First-principles data

Q: What does SevenNet-0 (machine-learned potential) give for IrNiCuAl2Ga in I4mm (remark: doubtful: it relaxed to a cell whose proportions differ from the given one's by over 8%)?
A: The unit-cell volume is 321.1 Å³, the number of atoms in the cell is 24 and the volume per atom is 13.38 Å³.

Task: estimate the r²SCAN result for Ti3Nb2Ru5 in #123.
Answer: unit cell volume 149.2 Å³ and number of atoms in the cell 10

Q: What does MS2 give for AlV4S8 in #216?
A: The conventional cell volume (52 atoms) is 944.3 Å³ and the volume per atom is 18.16 Å³.

Task: estimate the PBEsol result for TiCo6Ge6 in #191.
Answer: volume of the unit cell (13 atoms) 162.9 Å³

Q: What does PBEsol give for LaCrGe2 in #63?
A: The cell volume V (16 atoms) is 331.6 Å³.

Task: estimate the SevenNet-l3i5 (machine-learned potential) result for Pb2ZrSnO6 in #25.
Answer: unit-cell volume (Z = 1) 147.5 Å³

Q: What does HSE06 give for Lu6WO12 in #148?
A: The unit cell volume (hexagonal axes, 57 atoms) is 733.6 Å³.

Task: estimate the PBEsol result for WN in #8.
Answer: unit cell volume 86.02 Å³ and number of atoms in the cell 8

Q: What does PBE give for CsSbS2 in P21/c?
A: The unit cell volume (Z = 4) is 556.2 Å³.

Q: What does TM give for Hf2RuZn in #225?
A: The volume of the conventional unit cell (16 atoms) is 274.0 Å³.

Q: What does r²SCAN give for MgAgGa in #62?
A: The unit cell volume (12 atoms) is 215.4 Å³ and the volume per atom is 17.95 Å³.

Task: estimate the optB88-vdW result for TiNiGeV in #31.
Answer: cell volume V (8 atoms) 110.8 Å³

Task: estimate the r²SCAN+U result for Pb2MnTeO6 in #225.
Answer: unit cell volume 531.2 Å³ and number of atoms in the cell 40

Q: What does r²SCAN+D3(BJ) give for SrLa2Hg3 in #123?
A: The volume of the unit cell (Z = 1) is 177.6 Å³.

Q: What does PBEsol give for Mg3Sc4Hf in P4/mmm?
A: The volume of the conventional unit cell is 181.5 Å³ and the number of atoms in the cell is 8.

Task: estimate the PET-OMat-S (machine-learned potential) result for ordered Mg0.25Hg0.75 in #221.
Answer: unit cell volume 93.92 Å³, number of atoms in the cell 4 and volume per atom 23.48 Å³

Task: estimate the PBE+U result for Eu5Al2Sb6 in #55.
Answer: cell volume 842.7 Å³ and number of formula units Z 2

Q: What does HSE06 give for VW3Ir4 in #44?
A: The volume of the conventional unit cell (Z = 2) is 233.6 Å³ and the volume per atom is 14.60 Å³.

Task: estimate the r²SCAN+U+rVV10 result for CsRb2Cu2Cl6 in #12.
Answer: cell volume 699.8 Å³, number of formula units Z 2 and volume per atom 31.81 Å³

Q: What does PET-OMat-S (machine-learned potential) give for MgAl in #227?
A: The unit cell volume (16 atoms) is 311.6 Å³ and the volume per atom is 19.47 Å³.

Q: What does LDA give for Cs2KIn2I5 in C2/m?
A: The unit cell volume is 875.0 Å³, the number of formula units Z is 2 and the volume per atom is 43.75 Å³.

Task: estimate the revTPSS result for Ir.
Answer: unit cell volume 56.23 Å³ and number of atoms in the cell 4

Task: estimate the MACE-MPA-0 (machine-learned potential) result for BaMgZn2 in #38.
Answer: unit-cell volume 223.6 Å³ and number of atoms in the cell 8

Q: What does r²SCAN give for LaCoBN in #129?
A: The volume of the conventional unit cell is 102.1 Å³ and the number of formula units Z is 2.